Simulation summary

- C₂H₃KN₈O₂ in P1̄: r²SCAN+rVV10 DOS effective mass md* of the conduction band 3.6 mₑ, 300 K effective density of conduction-band states NC 1.7e+20 cm^-3, E_CB2 − E_CB1 0.14 eV, hole effective mass 8.7 mₑ, mdh* 7.1 mₑ, effective density of states in the valence band at 300 K 4.8e+20 cm^-3